First-principles data

crystal  symmetry  system  functional  remark  result  expt.
orthorhombic Fe3O5(OH)  Cmc21  -  r²SCAN+U  -  largest atomic magnetic moment 3.74 Bohr magnetons; magnetization 0.00 T; Fermi-level spin polarization magnitude 0.0 %; FM stabilisation energy against the most favourable competing order -87 meV per magnetic atom  -
trigonal ordered Mg0.5Zn0.5Se  P3m1  -  PBEsol  without LO-TO splitting  ω_max(Γ) 292 cm⁻¹  -
tetragonal EuNiIr  P4122  -  r2SCAN  -  magnetic moment 2.21 μB/atom  -
NaSi2BO6  P1  -  r2SCAN  -  V/N 12.3 Å³/atom  -
Ta2Co5BeB2  P4/mbm  -  PBE  -  V/N 10.5 Å³/atom  -
half-Heusler ScNiSb  -  -1.2% uniaxial deformation along [001]  mBJ  -  computed minimum direct band gap 1.229 eV  -
trigonal LaYSiI  P3m1  -  r2SCAN  -  theoretical density 5.06 g/cm^3; formation energy ΔE_cp relative to the most competing phases 151 meV atom⁻¹; cohesive energy 4.53 eV per atom; total density of states (TDOS) at E_F 0.62 per eV per atom  -
tetragonal CrSeBr  P42/mmc  -  r2SCAN  the magnetic order is undecided  largest atomic magnetic moment 2.95 Bohr magnetons; magnetization 0.49 T; FM stabilisation energy against the most favourable competing order 0.0 meV per magnetic atom  -
TaNbN2  P-6m2  -  r2SCAN  -  mean formation energy of a set of vacancies 3.02 eV  -
rhombohedral MoS2  -  sheet, layer number N = 1  PBE+D3(BJ)  -  cleavage energy 0.53 J m-2  -
monoclinic Ni9O8F2  C2/m  -  r²SCAN+U  -  E_form -1.36 eV per atom  -
GaTe  R3m  sheet, 1 layer  LDA  -  cleavage energy 0.16 J m-2  -
TiO2-II  Pbcn  -  PBE  -  static k value 81.0  TiO2 (phase not stated): static permittivity 96 (polycrystal, 298 K, at 1 MHz)
tetragonal LiAu8  I4/mmm  -  r2SCAN  -  r2SCAN logarithmically averaged phonon energy ħω_log 8.1 meV; λ × mean-squared phonon energy 35 meV²  -
trigonal ordered Si0.5Ge0.25Sn0.25  P3m1  neutral Si_Sn defect, 36-atom host supercell  r2SCAN  -  computed gap between the highest occupied and lowest unoccupied levels 0.027 eV  -
hexagonal BaCu  P63/mmc  compare: elements  LDA  -  V_0 (LDA) 31.69 Å³/atom; LDA formation energy -0.033 eV per atom  -